{"formula": "Cs3Mn2VO6", "sg": "No. 2", "xc": "PBE+U", "remark": "another spin order may be lower", "total spin moment per formula unit [μB]": 6.0}
{"formula": "PbTi7Sn8F48", "sg": "Fm-3m", "xc": "r2SCAN", "total spin moment per formula unit [μB]": 0.00}
{"formula": "Y6MnTe2", "sg": "No. 189", "xc": "r2SCAN", "total spin moment per formula unit [μB]": 0.62}
{"formula": "NaInBi2", "sg": "No. 123", "xc": "r2SCAN+rVV10", "total spin moment per formula unit [μB]": 0.00}
{"formula": "Sr(VO)2(PO4)2", "sg": "No. 43", "xc": "HSE06", "remark": "the magnetic order is undecided", "total spin moment per formula unit [μB]": 2.00}
{"formula": "L21 Fe2CrAl", "xc": "r2SCAN", "total spin moment per formula unit [μB]": 0.00}
{"formula": "Hf3O4H4", "sg": "Pmmn", "xc": "r2SCAN", "total spin moment per formula unit [μB]": 0.00}
{"formula": "MgNiGe", "sg": "No. 62", "xc": "r2SCAN", "total spin moment per formula unit [μB]": 0.00}
{"formula": "ScTiAg4", "sg": "No. 123", "xc": "AM05", "total spin moment per formula unit [μB]": 0.40}
{"formula": "NaAlP2S6", "sg": "No. 43", "xc": "r2SCAN", "total spin moment per formula unit [μB]": 0.00}
{"formula": "CuMg6Ni11O18", "sg": "P1", "xc": "r2SCAN+U", "total spin moment per formula unit [μB]": 0.00}
{"formula": "PbAuI7", "sg": "C2/c", "xc": "PBE", "total spin moment per formula unit [μB]": 0.00}
{"formula": "Cu2CoO3", "sg": "No. 59", "xc": "r2SCAN", "total spin moment per formula unit [μB]": 0.00}
{"formula": "Li3NO4", "sg": "No. 31", "xc": "r2SCAN", "total spin moment per formula unit [μB]": 0.00}
{"formula": "Rb4NiCo2O6", "sg": "P-1", "xc": "PBE+U", "total spin moment per formula unit [μB]": 0.00}
{"formula": "Cu7AuAl16", "sg": "No. 225", "xc": "r2SCAN", "total spin moment per formula unit [μB]": 0.00}
{"formula": "Fe2NiTe2", "sg": "No. 72", "xc": "r2SCAN+D3(BJ)", "remark": "other calculations of this phase find no net moment", "total spin moment per formula unit [μB]": 7.11}
{"formula": "KLi9Ba17Sc9Ge12Si6", "sg": "Pmm2", "xc": "r2SCAN+rVV10", "total spin moment per formula unit [μB]": 0.00}
{"formula": "Na4SiO4", "sg": "No. 70", "xc": "r2SCAN", "total spin moment per formula unit [μB]": 0.00}
{"formula": "Fe4Co2SiGe", "sg": "P-4m2", "xc": "r2SCAN", "total spin moment per formula unit [μB]": 11.08}
{"formula": "Cs2TiS3", "sg": "No. 12", "xc": "r2SCAN+rVV10", "total spin moment per formula unit [μB]": 0.00}
{"formula": "RhNi2Pt2", "sg": "No. 12", "xc": "rSCAN", "remark": "another spin order may be lower", "total spin moment per formula unit [μB]": 3.40}
{"formula": "Ga8P8Se31S", "sg": "No. 1", "xc": "optB86b-vdW", "total spin moment per formula unit [μB]": 0.00}
{"formula": "TiSi2C3", "sg": "R3m", "xc": "HSE06", "total spin moment per formula unit [μB]": 0.00}
{"formula": "SrCa15Bi32O64", "sg": "No. 12", "xc": "r2SCAN+rVV10", "total spin moment per formula unit [μB]": 0.00}
{"formula": "Zr3Si2", "sg": "No. 127", "xc": "r2SCAN", "total spin moment per formula unit [μB]": 0.00}
{"formula": "SrHfPtAu2", "sg": "No. 11", "xc": "r2SCAN", "total spin moment per formula unit [μB]": 0.00}
{"formula": "MgTi4Co5", "sg": "P4/mmm", "xc": "r2SCAN", "remark": "the magnetic order is undecided", "total spin moment per formula unit [μB]": 3.25}
{"formula": "YHfTaO6", "sg": "P-1", "xc": "r2SCAN", "total spin moment per formula unit [μB]": 0.00}
{"formula": "GaTeI", "sg": "No. 164", "xc": "r2SCAN+D4", "total spin moment per formula unit [μB]": 0.00}
{"formula": "Ti3ReS8", "sg": "No. 187", "xc": "PBE", "total spin moment per formula unit [μB]": 0.00}
{"formula": "SrLaCuFeO5", "sg": "P2/m", "xc": "r2SCAN+U", "total spin moment per formula unit [μB]": 0.00}